Calculated properties

monoclinic Rh3PtCu4 (space group P2/m) by r2SCAN meta-GGA → min. Cu–1NN distance 2.550 angstrom, distance from Cu to its farthest first-shell neighbor 2.697 angstrom